RuPtSb6 (C2/m); r2SCAN+rVV10; crystallographic density Dx: 8.41 g/cm³; ΔE vs. competing phases: -33 meV atom⁻¹; energy of cohesion: 4.04 eV atom⁻¹